First-principles data

compound, space group, method, result
Sc4NBrCl4, C2/m, DFT-r2SCAN, energy above hull 30 meV/atom; cohesive energy 4.79 eV/atom; states at Fermi level 0.07 per eV per atom; unenhanced Sommerfeld coefficient 1.6 mJ/(mol K²); density 3.45 g/cm³
Y2Pt2Zn15, R-3m, DFT-r2SCAN, energy above hull 26 meV/atom; cohesive energy 2.59 eV/atom; states at Fermi level 0.38 per eV per atom; unenhanced Sommerfeld coefficient 16.9 mJ/(mol K²); density 8.70 g/cm³; formation energy with spin-orbit coupling -0.390 eV/atom